According to r2SCAN+rVV10, Ni5Se8 in F-43m has a crystal density of 6.47 g/cc, a decomposition energy (negative if stable) of 19 meV per atom, a cohesive energy of 3.90 eV atom⁻¹ and a Fermi-level density of states of 0.51 per eV per atom.

According to r2SCAN+rVV10, tetragonal GaTiAsO6 in P4_2nm has a crystal density of 5.47 g/cc, a decomposition energy (negative if stable) of 10 meV per atom and a cohesive energy of 5.38 eV atom⁻¹.

According to DFT (PBEsol), Bi11NiF36 in C2 has a crystal density of 8.18 g/cc and a decomposition energy (negative if stable) of 49 meV per atom.

According to r2SCAN meta-GGA, VCrZn in P4/nmm has a crystal density of 6.76 g/cc, a cohesive energy of 3.18 eV atom⁻¹ and a Fermi-level density of states of 0.382 per eV per atom.

According to r2SCAN meta-GGA, Y4PdIn in F-43m has a crystal density of 5.84 g/cc.

At the r2SCAN meta-GGA level, monoclinic Ca2Co2Ga3 in C2/m shows a crystal density of 5.24 g/cc.

At the r2SCAN meta-GGA level, In2W2O5 in Immm shows a crystal density of 8.68 g/cc, a decomposition energy (negative if stable) of 113 meV per atom, a cohesive energy of 5.52 eV atom⁻¹ and a Fermi-level density of states of 0.25 per eV per atom.

At the r2SCAN meta-GGA level, orthorhombic Nb3GaC in Cmcm shows a crystal density of 8.05 g/cc, a decomposition energy (negative if stable) of -26 meV per atom, a cohesive energy of 6.53 eV atom⁻¹ and a Fermi-level density of states of 0.46 per eV per atom.

At the DFT (PBEsol) level, monoclinic AuNiS2 in C2/c shows a crystal density of 8.018 g/cc, a mean distance to the closest neighbouring atom of 2.242 Å, a lattice constant a of 14.21 Å, a cell length b of 3.393 Å, a length of lattice vector c of 5.781 Å and a conventional-cell β of 108.0 °.

At the r2SCAN meta-GGA level, tetragonal AuInSb2 in P4/mmm shows a crystal density of 8.884 g/cc, a mean distance to the closest neighbouring atom of 3.075 Å, a lattice constant a of 3.726 Å, a length of lattice vector c of 7.474 Å and a ⟨dNN⟩ (Sb site, 13-fold coordination) of 3.369 Å.

According to r2SCAN+U, double perovskite Ba2MnWO6 in Fm-3m has a crystal density of 7.28 g/cc and a decomposition energy (negative if stable) of -59 meV per atom.

According to r2SCAN+rVV10, glassy indium zinc tin oxide (In0.43Zn0.39Sn0.18O1.395) (remark: a learned potential made the glass) has a volumetric mass density of 6.41 g/cc.

According to HSE06 hybrid DFT, TlCdInI6 in P312 has a crystal density of 5.040 g/cc, a mean distance to the closest neighbouring atom of 3.009 Å, a lattice constant a of 7.638 Å, a length of lattice vector c of 7.781 Å and an average distance d_avg from I to the 2 nearest atoms of 2.967 Å.

At the HSE06+D3 level, rhombohedral KTlO in R-3m shows a crystal density of 6.209 g/cc, a mean distance to the closest neighbouring atom of 2.546 Å and a lattice constant a of 3.843 Å.

At the r2SCAN meta-GGA level, melt-quenched amorphous Cu–Ni–Ta–Zr (61 at.% Cu, 18 at.% Ni, 13 at.% Ta and 8 at.% Zr) (remark: a learned potential made the glass) shows a mass per unit volume of 10.103 g/cc, an average coordination number of 12.156, a bond length (mean) of 2.641 Å and a per-atom formation energy of 0.009 eV atom⁻¹.

According to r2SCAN+U, tetragonal RuWO4 in P-42_1m has a crystal density of 8.90 g/cc and a decomposition energy (negative if stable) of 85 meV per atom.